DFT results

At the r²SCAN+rVV10 level, Tl2Sn2S3 (space group C2/c) shows a unit-cell volume of 765.2 Å³ and a number of formula units Z of 4.
At the r²SCAN+rVV10 level, BiSe (bismuth monoselenide) (space group Pnnm) shows a unit cell volume (8 atoms) of 241.7 Å³.
According to r²SCAN+U, EuCrF6 (space group Fm-3m) has a unit cell volume of 566.4 Å³ and a number of formula units Z of 4.
According to GGA-PBEsol, WTa2Pt (space group P4/mmm) has a volume of the conventional unit cell of 65.69 Å³ and a number of atoms in the cell of 4.
According to r²SCAN+rVV10, CoGaAl2 (space group P4_2/mnm) has a cell volume of 239.0 Å³, a number of atoms in the cell of 16 and a volume per atom of 14.94 Å³.
According to r²SCAN, TaCo2P3 (space group P-6m2) has a unit cell volume of 78.30 Å³, a number of atoms in the cell of 6 and a volume per atom of 13.05 Å³.
According to SevenNet-0 (machine-learned potential), YZrTiNi9 (space group R3m) has a cell volume V (hexagonal axes, Z = 3) of 482.6 Å³ and a volume per atom of 13.40 Å³.
At the r²SCAN level, TiGe5 (space group P63/mmc) shows a volume of the conventional unit cell of 228.0 Å³, a number of formula units Z of 2 and a volume per atom of 19.00 Å³.